Simulation summary

Within PET-OMAD-S+D3(BJ) (machine-learned potential), HfSnPt2S8 (space group C2/m) (C2/m-ordered, unlike-pair fraction 33%) is found to have a V/N of 19.9 A^3/atom.
Within LAK, RhCu3Al6 (space group P3m1) (remark: doubtful: the cell isn't fully relaxed) is found to have a V/N of 15.2 A^3/atom.